First-principles data

Compound & Space group & Case & Theory & Remark & Result \\
\hline
monoclinic TlWOCl$_4$ & C2/m & - & r²SCAN+U+rVV10 & - & mean Bader basin volume (Tl) 28.3 Å³; mean Bader basin volume (W) 11.0 Å³; mean Bader basin volume (O) 13.4 Å³; mean Bader basin volume (Cl) 27.6 Å³ \\
monoclinic C$_7$H$_6$BrNO & P2$_1$/c & - & r²SCAN+rVV10 & - & volume 11 Å³/atom \\
hexagonal Zr$_5$CuBi$_3$ & P6$_3$/mcm & - & PBEsol+SOC & - & highest phonon energy 30 meV \\
cubic CsPN$_2$ & Fd-3m & - & LDA & - & mean electron effective mass 0.43 m_e \\
tetragonal ZrRu$_4$Al$_3$ & P4/mmm & - & r2SCAN & - & states at the Fermi level 0.73 per eV per atom \\
tetragonal HfIn$_2$Al & I-4m2 & - & HSE06 & - & density of states within about 0.2 eV of the Fermi level 0.267 states/eV per atom; mean Fermi velocity 8.402 10⁵ m/s \\
orthorhombic Ca$_2$PuO$_4$ & Pbam & - & r2SCAN & - & distance to the next valence band of its spin 0.00 eV \\
W12SiB6 & Im-3 & - & r2SCAN & - & plasma frequency 2.60 eV; rms Fermi velocity 2.57 ×10⁵ m/s; resistivity times mean free path 20.7 ×10⁻¹⁶ Ω m² \\
1T-HfSe$_2$ & P-3m1 & +1.6% [1-100] uniaxial strain & PET-MAD-S 1.6+D3(BJ) (machine-learned potential) & - & energy relative to the unstrained cell 2.088 meV/atom; uniaxial stress, positive in tension 1.684 GPa \\
orthorhombic Ba$_4$Ru$_3$O$_{10}$ & Cmce & - & r2SCAN & - & density 6.69 g/cm³; energy above competing phases -13 meV/atom; cohesive energy 5.43 eV/atom \\
B35 CoSn & - & - & r2SCAN & - & shear modulus 65 GPa; Young's modulus 163 GPa \\
IrO$_2$ deposited on SiGe(100) & - & - & r²SCAN with HSE06 band edges & this method failed its lab check & electron barrier 0.74 eV; hole barrier 0.29 eV \\